Calculated properties

r²SCAN gives PuNbO6 in R-3 an E_form of -2.44 eV/atom.
r2SCAN+rVV10 predicts that C₇H₅FN₂S in P2₁/c has an electron effective mass along [001] of 11 m0 and a me* along b of 20 m0.